NaNiF$_3$ (R3c, #161) (transition: Néel) was studied in r²SCAN+U fit to orders, Monte Carlo, where its T_N from exchange constants fitted to spin-configuration energies equals 126 K. Experimentally, NaNiF3 (orthorhombic distorted perovskite, Pnma) has a Néel temperature of 149 K.